Formula, Symmetry, Functional, Remark, Result
Gd2BiO2, I4/mmm, MACE-MPA-0 (machine-learned potential), -, volume of the conventional unit cell 211.6 Å³; number of formula units Z 2
α-dicobalt silicide, -, AM05, -, unit cell volume (12 atoms) 122.3 Å³
ordered WS1.5Se0.5, Pmn21, PBE+D3(BJ), -, unit-cell volume 216.1 Å³; number of atoms in the cell 12; volume per atom 18.01 Å³
MnSb4Se7, C2/m, r2SCAN+rVV10, -, unit cell volume (Z = 2) 636.5 Å³; volume per atom 26.52 Å³
Fe3In, Pm-3n, PET-OMat-S (machine-learned potential), -, volume of the unit cell 112.1 Å³; number of atoms in the cell 8; volume per atom 14.01 Å³
As3Sn4, R3m, r2SCAN+rVV10, -, "volume of the unit cell (hexagonal axes, Z = 3) 536.6 Å³"
HfIn3Li2, P4/mmm, LDA, -, cell volume 109.6 Å³; number of formula units Z 1
I6Rb2Se, Fm-3m, PBEsol, -, volume of the unit cell (Z = 4) 1423 Å³
Cu4O8SbV3, C2/m, PBE+U, -, cell volume 414.7 Å³; number of formula units Z 2; volume per atom 12.96 Å³
CClLu, C2/m, r2SCAN+rVV10, -, cell volume 220.4 Å³; number of formula units Z 4
ZnAs (zinc monoarsenide), Pbca, rev-vdW-DF2, -, cell volume 315.2 Å³; number of atoms in the cell 16
Al4Sb2SnTe, P-42m, r2SCAN, -, unit cell volume 239.5 Å³; number of formula units Z 1; volume per atom 29.94 Å³
NaC4O3N2H4Br, C2/c, r2SCAN, -, cell volume V 1410 Å³; number of atoms in the cell 120
ordered Hg0.5Zn0.5S, P3m1, SevenNet-l3i5 (machine-learned potential), -, unit cell volume 94.07 Å³; number of atoms in the cell 4; volume per atom 23.52 Å³
B14Rh6Sc4Y3Zr3, P6/mmm, r2SCAN, -, cell volume (Z = 1) 378.3 Å³
SnS, P63mc, rev-vdW-DF2, doubtful, conventional cell volume (4 atoms) 105.0 Å³
HfS4Se4Zr3, C2, GFN1-xTB (tight binding), -, conventional cell volume (24 atoms) 599.7 Å³
BeS4Zn3, R3m, r2SCAN, -, volume of the unit cell (hexagonal axes) 439.0 Å³; number of atoms in the cell 24
HfTaC, Pnma, r2SCAN, -, unit cell volume (Z = 4) 179.2 Å³
As2Cd2PSbSi2, C2, r2SCAN0, -, cell volume (16 atoms) 389.0 Å³
AsIn2N, P-4m2, PBEsol, -, unit cell volume (Z = 1) 84.66 Å³
PtTaZnZr, P4mm, r2SCAN, -, unit-cell volume (Z = 1) 69.55 Å³
NiW2, Fm-3m, MACE-MPA-0 (machine-learned potential), -, unit cell volume 189.3 Å³; number of formula units Z 4
alpha-cesium chloride, -, PBEsol, -, unit-cell volume (2 atoms) 67.48 Å³
β-NaS, P63/mmc, PBE, -, unit-cell volume (8 atoms) 180.8 Å³
NiO2Pt, R-3m, r2SCAN+U, -, "unit cell volume (hexagonal axes, Z = 3) 130.0 Å³"
Co3BSn, Pm-3m, r2SCAN, -, unit-cell volume 56.22 Å³; number of atoms in the cell 5
Yb2AgRu3Si4, C222, r2SCAN, -, conventional cell volume (Z = 2) 337.2 Å³
Cd5SSe2Te2, R3m, r2SCAN, -, unit cell volume (hexagonal axes) 732.0 Å³; number of formula units Z 3
Lu3S2Sb2Y, Cm, HSE06, -, unit cell volume 384.2 Å³; number of formula units Z 2; volume per atom 24.02 Å³
MnTe2, Cmce, rev-vdW-DF2, -, unit cell volume (12 atoms) 307.5 Å³; volume per atom 25.62 Å³
MgAl2S4, Fd-3m, HSEsol, -, unit cell volume 1033 Å³; number of atoms in the cell 56